Simulation summary

formula & space group & functional & result \\
\hline
Ca3YTe4 & P4/mmm & r²SCAN & density 4.76 g/cm³; decomposition energy ΔE$_{d}$ (compound minus competing phases) 20 meV per atom; cohesive energy per atom 4.24 eV/atom; D(E$_{F}$) 0.24 per eV per atom \\
Sr5Pd & P4/mmm & r2SCAN+D3(BJ)-ATM & formation enthalpy -0.16 eV/atom \\